First-principles data

Calculations on Mo12CoSi3 (Pmmm, orthorhombic) with r2SCAN meta-GGA yield a magnetization M of 0.00 μB per atom.

With r2SCAN+rVV10, we obtain for CsAcVS4 (P21/m) a magnetization M of 0.00 μB per atom.

Calculations on Be16SnSi15As32 (I-4, tetragonal) with r2SCANh yield a magnetization M of 0.00 μB per atom.

Calculations on Ni2Rh2Ir5 (C2/m, monoclinic) with r2SCAN meta-GGA yield a magnetization M of 0.00 μB per atom.

With HSE06 hybrid DFT, we obtain for Mn2F5 (P-1) a magnetization M of 0.00 μB per atom.

With r2SCAN meta-GGA, we obtain for Mn2CoSi3 (P3, trigonal) (remark: the magnetic order is undecided) a magnetization M of 0.68 μB per atom.

Calculations on Pd5Ge2 (C2/c, monoclinic) with r2SCAN meta-GGA yield a magnetization M of 0.00 μB per atom.

Calculations on NbV2Al4 (I4/mmm, tetragonal) with r2SCAN meta-GGA yield a magnetization M of 0.00 μB per atom.

With optPBE-vdW, we obtain for the (110) surface of FePd2Cu (P4/mmm) (3.8 Å film) a magnetization M of 0.98 μB per atom.

Calculations on IrAgCu2Co4 (P3m1, trigonal) with mBEEF yield a magnetization M of 1.02 μB per atom.

With r2SCAN+U+rVV10, we obtain for K2NaVI6 (R-3, rhombohedral) a magnetization M of 0.20 μB per atom.

Calculations on HgIn2S4 thiospinel with r2SCAN+rVV10 yield a magnetization M of 0.00 μB per atom.

With GGA-PBEsol, we obtain for Y2TiMoCSi2 (P1, triclinic) a magnetization M of 0.04 μB per atom.

With r2SCAN meta-GGA, we obtain for FeCoB (Pnma, orthorhombic) a magnetization M of 1.18 μB per atom.

Calculations on Hf2V3Fe (R-3m) with r2SCAN meta-GGA yield a magnetization M of 0.11 μB per atom.

Calculations on LiCuRu2O6 (Cm) with r2SCAN meta-GGA yield a magnetization M of 0.00 μB per atom.

Calculations on Gd3Cu4Sn4 (Immm, orthorhombic) with r2SCAN meta-GGA yield a magnetization M of 0.00 μB per atom.

Calculations on ZnB6N6 (P-62m, hexagonal) with r2SCAN meta-GGA yield a magnetization M of 0.00 μB per atom.

Calculations on Pu2Zn17 (R-3m, rhombohedral) with r2SCAN meta-GGA yield a magnetization M of 0.00 μB per atom.

With r2SCAN meta-GGA, we obtain for Sc4Zn (C2/m, monoclinic) a magnetization M of 0.00 μB per atom.

With HSE06+D3, we obtain for GeSb4S7 (P-3m1, trigonal) a magnetization M of 0.00 μB per atom.

With r2SCAN+U, we obtain for BaMo2O4 (P21212, orthorhombic) a magnetization M of 0.00 μB per atom.

Calculations on RbNa2CrF6 (P21/c, monoclinic) with r2SCAN+U yield a magnetization M of 0.30 μB per atom.

Calculations on TaCl3 (C2/m, monoclinic) with MS2 yield a magnetization M of 0.00 μB per atom.

With rMS-RPBEl, we obtain for Mn2RuGaN (P4/mmm) a magnetization M of 1.07 μB per atom.

With BLYP, we obtain for Ba3Gd2P4S16 (Pbcn, orthorhombic) (remark: in its own antiferromagnetic order) a magnetization M of 0.00 μB per atom.

Calculations on Sn2GeO6 (P21/c, monoclinic) with r2SCAN meta-GGA yield a magnetization M of 0.00 μB per atom.

With DFT-LDA, we obtain for full-Heusler Co2FeAl ((001) in-plane biaxial strain of -3%) a magnetization M of 1.14 μB per atom. Measurements on unstrained Co2FeAl (Heusler, Fm-3m) find a saturation moment per atom of 1.3 μB (polycrystal, 4.2 K, SQUID magnetometry).

Calculations on Th2TiO6 (Ccce, orthorhombic) with HSE06 hybrid DFT yield a magnetization M of 0.00 μB per atom.

Calculations on Na2Mn2As2O (I4/mmm, tetragonal) with r2SCAN meta-GGA yield a magnetization M of 0.00 μB per atom.

With GGA-PBEsol, we obtain for MgCu2-type ZrV2 a magnetization M of 0.00 μB per atom.

With r2SCAN+SOC, we obtain for Cs2MoF5 (P4/mmm, tetragonal) ((001) in-plane biaxial strain of -1.5%) (remark: not the ground state) a magnetization M of 0.37 μB per atom.